| Formula | Symmetry | Method | Effective DOS Nv (T = 300 K) [per cm³] | Energy offset ΔE to the next same-spin valence band [eV] | Energy offset to the valence-band maximum of the other spin channel [eV] |
|---|---|---|---|---|---|
| PuCoSrO6 | P-31c | r2SCAN+U | 1.6e+20 | 0.00 | 0.02 |
| V3O4F2 | P-1 | r2SCAN+U | 1.7e+20 | 0.01 | 2.25 |
| CrScS3 | R-3 | DFT (r2SCAN) | 1.6e+20 | 0.11 | 0.08 |
| K2NaHgF6 | P21/c | DFT (r2SCAN) | 7.7e+20 | 0.00 | 0.23 |
| C16H20CuN14 | P-1 | r2SCAN+rVV10 | 5.8e+20 | 0.24 | 0.15 |
| monoclinic CoCsPO4 | - | r2SCAN+U | 6e+20 | 0.00 | 0.03 |
| WMnO3 | R-3 | r2SCAN+U | 4e+20 | 0.00 | 0.97 |
| RhMnCsCl6 | P312 | r2SCAN+U+rVV10 | 7.6e+20 | 0.00 | 0.17 |
| CrFeF6 | R-3 | r2SCAN+U | 1.9e+21 | 0.00 | 1.53 |
| Cs2TmNpSe4 | P2/m | r2SCAN+rVV10 | 4.4e+19 | 0.17 | 1.63 |
| MnTl2NaCl6 | I4/m | r2SCAN+U+rVV10 | 8.4e+19 | 0.00 | 0.04 |
| PuCdRbS3 | P21/m | r2SCAN+rVV10 | 6.3e+19 | 0.25 | 1.82 |
| VAlCe2O6 | P21/c | r2SCAN+U | 4.4e+20 | 0.00 | 2.66 |
| NiN6H12O4 | C2/m | r2SCAN+U+rVV10 | 3e+20 | 0.08 | 1.08 |
| Pu2LiRb3S6 | C2/m | r2SCAN+rVV10 | 6e+19 | 0.02 | 0.78 |
| NiLaPoO6 | C2 | r2SCAN+U | 1.7e+20 | 0.69 | 0.61 |
| NpPa2PbO8 | I-4m2 | DFT (r2SCAN) | 8.8e+19 | 0.40 | 0.19 |
| PuZn3Rb2F12 | R-3m | DFT (r2SCAN) | 1.9e+20 | 0.42 | 0.00 |
| AgV2P3O11 | C2/c | r2SCAN+U | 1.5e+20 | 0.04 | 1.04 |
| PuAgLiBr6 | P-31c | r2SCAN+rVV10 | 2.1e+20 | 0.00 | 0.11 |
| vanadium(IV) oxide | P-1 | r2SCAN+U | 5e+20 | 0.01 | 1.67 |
| BaMn3(P2O7)2 | P21/c | r2SCAN+U | 4.1e+20 | 0.00 | 0.25 |
| CsSrCrCl6 | P312 | r2SCAN+U+rVV10 | 9.4e+20 | 0.00 | 0.19 |
| Ba3MgUS6 | R-3c | r2SCAN+rVV10 | 4.4e+19 | 0.21 | 1.35 |